Formula  Space group  System  Functional  Remark  Result
BaN₂Ti  P4/nmm, tetragonal  -  AFQMC on the volume (with the RPA's size correction)  -  bulk modulus K calculated with AFQMC 98.7 GPa; volume from auxiliary-field quantum Monte Carlo 15.91 Å^3/atom; ΔV/V (AFQMC − DFT) -0.3 %
ordered In$_{0.25}$Al$_{0.75}$As  P$\bar{4}$3m  Al$_{\mathrm{i}}$ center, at the allowed chemical potentials that minimize its formation energy  r2SCAN with HSE06 band edges  further charges may be stable  formation energy E$_{f}$ of the defect with charge +3 for a Fermi level at the top of the valence band 0.36 eV; formation energy E$_{f}$ of the defect with charge +2 for a Fermi level at the top of the valence band 1.31 eV; formation energy E$_{f}$ of the defect with charge +1 for a Fermi level at the top of the valence band 2.40 eV; formation energy E$_{f}$ of the defect with charge 0 for a Fermi level at the top of the valence band 4.48 eV